Compound, Symmetry, Method, Result
CrTi5N6, C2/m, DFT (r2SCAN), energy above hull (E_hull) 26 meV atom⁻¹; cohesive energy per atom 6.37 eV/atom; D(EF) 0.32 per eV per atom; γ_band 9.0 mJ/(mol K²); density ρ 5.53 g/cm^3
Mn4Co11Ge5, R-3m, DFT (r2SCAN), energy above hull (E_hull) 3 meV atom⁻¹; cohesive energy per atom 4.44 eV/atom; D(EF) 0.37 per eV per atom; γ_band 17.6 mJ/(mol K²); density ρ 8.87 g/cm^3
YbNi4Cd, F-43m, DFT (r2SCAN), energy above hull (E_hull) 0.0 meV atom⁻¹; cohesive energy per atom 3.85 eV/atom; D(EF) 1.38 per eV per atom; γ_band 19.56 mJ/(mol K²); density ρ 10.35 g/cm^3
YCoZn2, Cmcm, DFT (r2SCAN), energy above hull (E_hull) 118 meV atom⁻¹; cohesive energy per atom 3.17 eV/atom; D(EF) 0.46 per eV per atom; γ_band 4.28 mJ/(mol K²); density ρ 6.76 g/cm^3
Mn3Pd12Zn, P4/mmm, DFT (r2SCAN), energy above hull (E_hull) 15 meV atom⁻¹; cohesive energy per atom 4.12 eV/atom; D(EF) 0.86 per eV per atom; γ_band 32.5 mJ/(mol K²); density ρ 10.6 g/cm^3
La2Pd3Si2, C2/m, DFT (r2SCAN), energy above hull (E_hull) 95 meV atom⁻¹; cohesive energy per atom 5.09 eV/atom; D(EF) 0.51 per eV per atom; γ_band 8.40 mJ/(mol K²); density ρ 7.69 g/cm^3
Sc2Ag3Zn4, P-3m1, DFT (r2SCAN), energy above hull (E_hull) 59 meV atom⁻¹; cohesive energy per atom 2.74 eV/atom; D(EF) 0.34 per eV per atom; γ_band 7.29 mJ/(mol K²); density ρ 7.49 g/cm^3
Ti2WSn, P4/mmm, DFT (r2SCAN), energy above hull (E_hull) 43 meV atom⁻¹; cohesive energy per atom 5.40 eV/atom; D(EF) 0.59 per eV per atom; γ_band 5.60 mJ/(mol K²); density ρ 9.60 g/cm^3; formation energy per atom including spin-orbit coupling -0.239 eV/atom
CoRh12Ir3, P4/mmm, DFT (r2SCAN), energy above hull (E_hull) 19 meV atom⁻¹; cohesive energy per atom 5.71 eV/atom; D(EF) 1.06 per eV per atom; γ_band 39.8 mJ/(mol K²); density ρ 14.2 g/cm^3; formation energy per atom including spin-orbit coupling -0.007 eV/atom
Cr3GaCN, P-3m1, DFT (r2SCAN), energy above hull (E_hull) 36 meV atom⁻¹; cohesive energy per atom 4.61 eV/atom; D(EF) 0.44 per eV per atom; γ_band 6.18 mJ/(mol K²); density ρ 6.48 g/cm^3
ZrIr2Zn, P4/mmm, DFT (r2SCAN), energy above hull (E_hull) 0.0 meV atom⁻¹; cohesive energy per atom 6.09 eV/atom; D(EF) 0.21 per eV per atom; γ_band 2.00 mJ/(mol K²); density ρ 14.49 g/cm^3; formation energy per atom including spin-orbit coupling -0.716 eV/atom
Ag6InGa8, R-3, DFT (r2SCAN), energy above hull (E_hull) 66 meV atom⁻¹; cohesive energy per atom 2.77 eV/atom; D(EF) 0.28 per eV per atom; γ_band 9.8 mJ/(mol K²); density ρ 7.97 g/cm^3
ScMgSn3, Pbcm, DFT (r2SCAN), energy above hull (E_hull) 69 meV atom⁻¹; cohesive energy per atom 3.40 eV/atom; D(EF) 0.45 per eV per atom; γ_band 5.35 mJ/(mol K²); density ρ 5.97 g/cm^3; formation energy per atom including spin-orbit coupling -0.293 eV/atom
Y3AsS2, Immm, DFT (r2SCAN), energy above hull (E_hull) 0.0 meV atom⁻¹; cohesive energy per atom 5.66 eV/atom; D(EF) 0.38 per eV per atom; γ_band 5.34 mJ/(mol K²); density ρ 5.03 g/cm^3
Sr2Cu4SnGe3, P-4m2, DFT (r2SCAN), energy above hull (E_hull) 46 meV atom⁻¹; cohesive energy per atom 3.76 eV/atom; D(EF) 0.37 per eV per atom; γ_band 8.7 mJ/(mol K²); density ρ 6.60 g/cm^3; formation energy per atom including spin-orbit coupling -0.350 eV/atom
V3Fe, P4/mmm, DFT (r2SCAN), energy above hull (E_hull) 20 meV atom⁻¹; cohesive energy per atom 4.74 eV/atom; D(EF) 0.69 per eV per atom; γ_band 6.52 mJ/(mol K²); density ρ 6.86 g/cm^3
Ta2Rh3Pt3, Pmmm, DFT (r2SCAN), energy above hull (E_hull) 5 meV atom⁻¹; cohesive energy per atom 6.89 eV/atom; D(EF) 0.48 per eV per atom; γ_band 9.04 mJ/(mol K²); density ρ 17.4 g/cm^3; formation energy per atom including spin-orbit coupling -0.729 eV/atom
Cs4Pa3Ge4O17, C2/m, DFT (r2SCAN), energy above hull (E_hull) 0.0 meV atom⁻¹; cohesive energy per atom 5.71 eV/atom; D(EF) 0.43 per eV per atom; γ_band 28.6 mJ/(mol K²); density ρ 5.48 g/cm^3; formation energy per atom including spin-orbit coupling -2.665 eV/atom
Zr4GeSb7, Pm, DFT (r2SCAN), energy above hull (E_hull) 2 meV atom⁻¹; cohesive energy per atom 4.35 eV/atom; D(EF) 0.26 per eV per atom; γ_band 7.3 mJ/(mol K²); density ρ 7.59 g/cm^3; formation energy per atom including spin-orbit coupling -0.642 eV/atom
Nb4MoSe9S, R3m, r2SCAN+rVV10, energy above hull (E_hull) 12 meV atom⁻¹; cohesive energy per atom 5.00 eV/atom; D(EF) 0.33 per eV per atom; γ_band 11.7 mJ/(mol K²); density ρ 6.16 g/cm^3
PaPtBe, P63/mmc, DFT (r2SCAN), energy above hull (E_hull) 7 meV atom⁻¹; cohesive energy per atom 5.99 eV/atom; D(EF) 0.75 per eV per atom; γ_band 5.34 mJ/(mol K²); density ρ 13.66 g/cm^3; formation energy per atom including spin-orbit coupling -0.749 eV/atom
Y4BCl6, Pbam, r2SCAN+rVV10, energy above hull (E_hull) 0.0 meV atom⁻¹; cohesive energy per atom 5.02 eV/atom; D(EF) 0.33 per eV per atom; γ_band 8.6 mJ/(mol K²); density ρ 3.12 g/cm^3
Au3Zn4, R-3m, DFT (r2SCAN), energy above hull (E_hull) 8 meV atom⁻¹; cohesive energy per atom 2.52 eV/atom; D(EF) 0.26 per eV per atom; γ_band 4.34 mJ/(mol K²); density ρ 12.12 g/cm^3; formation energy per atom including spin-orbit coupling -0.221 eV/atom
Ca2IrSb2, C2/m, r2SCAN+rVV10, energy above hull (E_hull) 67 meV atom⁻¹; cohesive energy per atom 4.38 eV/atom; D(EF) 0.45 per eV per atom; γ_band 5.35 mJ/(mol K²); density ρ 6.91 g/cm^3; formation energy per atom including spin-orbit coupling -0.852 eV/atom